According to r2SCAN, IrPd2Sb6 in P-31m has a nearest neighbours (Pd–Sb) of 2.66 Å and a nearest neighbours (Ir–Sb) of 2.67 Å.

At the r2SCAN level, monoclinic In8La3Ni3 in C2/m shows a nearest neighbours (Ni–In) of 2.55 Å and a nearest neighbours (La–In) of 3.23 Å.

At the r2SCAN level, tetragonal BaGeLa in P4/nmm shows a nearest neighbours (La–Ge) of 3.21 Å and a nearest neighbours (Ba–Ge) of 3.45 Å.

According to r2SCAN+rVV10, triclinic C12H15N2O4Re in P-1 has a nearest neighbours (H–C) of 1.08 Å, a nearest neighbours (N–C) of 1.34 Å, a nearest neighbours (C–C) of 1.36 Å and a nearest neighbours (Re–O) of 1.72 Å.

According to r2SCAN, Mg(BH4)2 in P42nm has a nearest neighbours (B–H) of 1.20 Å and a nearest neighbours (Mg–H) of 2.04 Å.

At the r2SCAN level, orthorhombic CoMgZn in Imma shows a nearest neighbours (Co–Co) of 2.46 Å, a nearest neighbours (Co–Zn) of 2.48 Å and a nearest neighbours (Mg–Co) of 2.84 Å.

At the r2SCAN level, Ti12Ga3Al in P4/mmm shows a nearest neighbours (Ti–Ga) of 2.83 Å, a nearest neighbours (Ti–Ti) of 2.83 Å and a nearest neighbours (Ti–Al) of 2.85 Å.

At the r2SCAN+rVV10 level, tetragonal Ba2Bi4Sb in I4/mmm shows a nearest neighbours (Ba–Sb) of 3.43 Å and a nearest neighbours (Bi–Bi) of 3.43 Å.

At the r2SCAN+U level, monoclinic LaMnO6RuSr in Pc shows a nearest neighbours (Ru–O) of 1.95 Å, a nearest neighbours (Mn–O) of 2.09 Å, a nearest neighbours (La–O) of 2.41 Å and a nearest neighbours (Sr–O) of 2.48 Å.

According to r2SCAN, orthorhombic Ag3Mg2Zn3 in Pmmm has a nearest neighbours (Zn–Zn) of 2.76 Å, a nearest neighbours (Ag–Zn) of 2.78 Å and a nearest neighbours (Mg–Ag) of 2.78 Å.

At the r2SCAN+rVV10 level, orthorhombic Ge2La5Te2 in Cmce shows a nearest neighbours (La–Ge) of 3.07 Å and a nearest neighbours (La–Te) of 3.25 Å.

At the r2SCAN+U level, monoclinic O4PuTl in P2_1/c shows a nearest neighbours (Pu–O) of 1.82 Å and a nearest neighbours (Tl–O) of 2.75 Å.

According to r2SCAN, Y3Co3Zn in Cmcm has a nearest neighbours (Co–Co) of 2.30 Å, a nearest neighbours (Co–Zn) of 2.51 Å and a nearest neighbours (Y–Co) of 2.83 Å.

At the r2SCAN level, trigonal CaF6SrZn in P-31c shows a nearest neighbours (Zn–F) of 2.04 Å, a nearest neighbours (Ca–F) of 2.24 Å and a nearest neighbours (Sr–F) of 2.44 Å.

At the r2SCAN+U level, cubic Ga4LaMn3O12 in Im-3 shows a nearest neighbours (Mn–O) of 1.93 Å, a nearest neighbours (Ga–O) of 1.98 Å and a nearest neighbours (La–O) of 2.64 Å.

At the r2SCAN level, orthorhombic AgCrF7 in Pnma shows a nearest neighbours (Cr–F) of 1.70 Å and a nearest neighbours (Ag–F) of 2.02 Å.

At the r2SCAN+U level, orthorhombic Al4Ca3CoO10 in Pca2_1 shows a nearest neighbours (Al–O) of 1.73 Å, a nearest neighbours (Co–O) of 1.93 Å and a nearest neighbours (Ca–O) of 2.31 Å.

According to r2SCAN, cubic CIr6Sc2 in Fm-3m has a nearest neighbours (Ir–C) of 2.05 Å and a nearest neighbours (Sc–Ir) of 2.82 Å.

At the r2SCAN level, BaGeF in R-3m shows a nearest neighbours (Ge–Ge) of 2.65 Å and a nearest neighbours (Ba–F) of 2.66 Å.

At the r2SCAN level, hexagonal H3O9P3Sc2 in P6_3/m shows a nearest neighbours (H–P) of 1.40 Å, a nearest neighbours (P–O) of 1.52 Å and a nearest neighbours (Sc–O) of 2.02 Å.

At the r2SCAN level, KTeOF3 in P42/n shows a nearest neighbours (Te–O) of 1.92 Å, a nearest neighbours (Te–F) of 2.01 Å and a nearest neighbours (K–F) of 2.62 Å.

At the r2SCAN+rVV10 level, tetragonal As4Cd2SiSn in I-4 shows a nearest neighbours (Si–As) of 2.36 Å, a nearest neighbours (Sn–As) of 2.61 Å and a nearest neighbours (Cd–As) of 2.63 Å.

According to r2SCAN, SrCa2Ag in P4mm has a nearest neighbours (Ca–Ag) of 3.20 Å, a nearest neighbours (Sr–Ag) of 3.39 Å and a nearest neighbours (Ca–Ca) of 3.86 Å.

At the r2SCAN level, tetragonal PdPt6Sb in P4/mmm shows a nearest neighbours (Pd–Pt) of 2.80 Å, a nearest neighbours (Pt–Pt) of 2.80 Å and a nearest neighbours (Pt–Sb) of 2.83 Å.

According to r2SCAN, V3SiB4 in Pmmm has a nearest neighbours (B–B) of 1.74 Å, a nearest neighbours (Si–B) of 2.13 Å and a nearest neighbours (V–B) of 2.21 Å.

At the r2SCAN level, rhombohedral Ac3O6Y in R-3 shows a nearest neighbours (Y–O) of 2.29 Å and a nearest neighbours (Ac–O) of 2.48 Å.

According to r2SCAN+rVV10, orthorhombic GeMg2Te4 in Pnma has a nearest neighbours (Ge–Te) of 2.57 Å and a nearest neighbours (Mg–Te) of 2.88 Å.

At the r2SCAN level, rhombohedral BMgSc in R-3m shows a nearest neighbours (B–B) of 1.83 Å, a nearest neighbours (Sc–B) of 2.50 Å and a nearest neighbours (Mg–Mg) of 3.17 Å.

According to r2SCAN, Ba2CeRuO6 in Fm-3m has a nearest neighbours (Ru–O) of 1.99 Å, a nearest neighbours (Ce–O) of 2.22 Å and a nearest neighbours (Ba–O) of 2.98 Å.

At the r2SCAN level, Y2Ag2Al3 in C2/m shows a nearest neighbours (Al–Al) of 2.66 Å, a nearest neighbours (Ag–Al) of 2.67 Å and a nearest neighbours (Y–Ag) of 3.07 Å.

At the r2SCAN level, CaPdAl6 in P4/mmm shows a nearest neighbours (Al–Al) of 2.54 Å, a nearest neighbours (Pd–Al) of 2.56 Å and a nearest neighbours (Ca–Al) of 3.26 Å.

According to r2SCAN+rVV10, orthorhombic La4NSe2Te in Cmcm has a nearest neighbours (La–N) of 2.31 Å, a nearest neighbours (La–Se) of 3.01 Å and a nearest neighbours (La–Te) of 3.35 Å.